First-principles data

r²SCAN predicts that MoMg3O6 [#146] has a bulk modulus B0 of 154 GPa.
PBEsol gives PtRu6Ta5 [#71] a bulk modulus B0 of 279 GPa.
PBEsol gives AlGaSc [#62] a bulk modulus B0 of 91 GPa.
r²SCAN gives AgPtBa [#187] a bulk modulus B0 of 57 GPa.
r²SCAN gives Ga4Pd2CoY [#166] a bulk modulus B0 of 113 GPa.
r²SCAN predicts that BaRh2P4O14 [#2] has a bulk modulus B0 of 65 GPa.
PBEsol gives SrMgPdGe2 [I-4m2] a bulk modulus B0 of 73 GPa.
PET-OMat-S (machine-learned potential) gives CuIrSiS4 [Imma] a bulk modulus B0 of 102 GPa.
PET-OMat-S+D3(BJ) (machine-learned potential) predicts that SrCl2 (strontium chloride) [#166] has a bulk modulus B0 of 22 GPa. Experimentally, SrCl2 (fluorite, Fm-3m) has a bulk modulus of 33.5 GPa (300 K, adiabatic, from single-crystal constants, pulse ultrasonic elastic constants).
r²SCAN gives AlTiSc2N [#123] a bulk modulus B0 of 126 GPa.
r²SCAN predicts that CaCl2 (calcium chloride) [#61] has a bulk modulus B0 of 36 GPa.
r²SCAN gives Cu2Al3 [P-3m1] a bulk modulus B0 of 118 GPa.
r²SCAN gives V2TaSb [#40] a bulk modulus B0 of 178 GPa.
r2SCAN+U predicts that Co2As2O7 (cobalt pyroarsenate) [#8] has a bulk modulus B0 of 108 GPa.
r²SCAN predicts that Bi2Pt3Se2 [#199] has a bulk modulus B0 of 78 GPa.
r²SCAN predicts that GaRh3Y4 [#25] has a bulk modulus B0 of 89 GPa.
r²SCAN predicts that Co2CsS2 [#139] has a bulk modulus B0 of 49 GPa.
r2SCAN+rVV10 predicts that C6H13ClN2 [#36] has a bulk modulus B0 of 14 GPa.
r2SCAN+rVV10 gives TeF4 (tellurium tetrafluoride) [#19] a bulk modulus B0 of 20 GPa.
r²SCAN predicts that HgMgS2 [#115] has a bulk modulus B0 of 59 GPa.
PET-OMat-S (machine-learned potential) gives Al2Zn2Gd [#139] a bulk modulus B0 of 76 GPa.
r²SCAN predicts that SnPd2Ca2 [#15] has a bulk modulus B0 of 66 GPa.
r²SCAN predicts that LiNdGeO4 [Pbcn] has a bulk modulus B0 of 137 GPa.
PBEsol predicts that TiTaGe2Si2 [F222] has a bulk modulus B0 of 160 GPa.
SevenNet-0 (machine-learned potential) predicts that PtAgNaCl6 [#149] has a bulk modulus B0 of 18 GPa.
r²SCAN predicts that TiErSi [#129] has a bulk modulus B0 of 98 GPa.
PBEsol gives Lu3AcO4Se2 [#8] a bulk modulus B0 of 111 GPa.
r2SCAN+rVV10 predicts that Al2MgCaBa2F14 [#15] has a bulk modulus B0 of 77 GPa.
r2SCAN+rVV10 predicts that Hg2Tl5I4Br5 [#140] has a bulk modulus B0 of 21 GPa.
r²SCAN gives BaMg2InSn [P4/nmm] a bulk modulus B0 of 39 GPa.
r2SCAN+U predicts that Co2Mn3CrP6O24 [#1] has a bulk modulus B0 of 149 GPa.
r2SCAN+U+rVV10 predicts that β-Mn2V2O7 [C2/m] has a bulk modulus B0 of 106 GPa.